Computed values

Task: estimate the DFT-LDA result for BGa2InP4 (Amm2, no. 38).
Answer: conventional cell volume (16 atoms) 301.0 Å³ and volume per atom 18.82 Å³